First-principles data

## Sc2Ni6B [Fm-3m]
PBEsol+DMFT results
γ: 34.542 mJ/(mol K²)

## PdCuAsS [P4/nmm]
PBEsol+DMFT results
γ: 3.552 mJ/(mol K²)

## ordered Ta0.5Nb0.5Ir3 [P-3m1, #164], superlattice with 2/2 periodicity
PBEsol+DMFT results
γ: 3.696 mJ/(mol K²)

## Ir4PdPt3 [I4/mmm], on the lattice of Co4PdPt3
PBEsol+DMFT results
γ: 20.432 mJ/(mol K²)

## Ga2Co2Sr(100) slab [P4/nmm, #129], t_film = 6.2 Å
PBEsol+DMFT results
γ: 18.330 mJ/(mol K²)

## Mo2ZrSiC4 [P3m1, #156]
PBEsol+DMFT results
γ: 6.840 mJ/(mol K²)

## InV2 [I4/mmm, #139], +1.5% uniaxial strain parallel to [001]
PBEsol+DMFT results
γ: 6.900 mJ/(mol K²)

## B2 CoSc
PBEsol+DMFT results
γ: 3.314 mJ/(mol K²)
measured: Sommerfeld coefficient 2.96 mJ/(mol K²) (CsCl type)

## Ni5SbTe2 [I4/mmm, #139], at a pressure of 8 GPa
PBEsol+DMFT results
γ: 18.344 mJ/(mol K²)

## RhPdAs, (10-10) film, about 11 Å thick (on the ordered crystal's own axes), with Ni for the outermost Pd
PBEsol+DMFT results
γ: 2.745 mJ/(mol K²)

## AlCr6Ge [Pm-3, #200]
PBEsol+DMFT results
γ: 19.144 mJ/(mol K²)

## Ni3Co3Ir2 [Pmm2, #25], superlattice with 1/1 periodicity
PBEsol+DMFT results
γ: 104.00 mJ/(mol K²)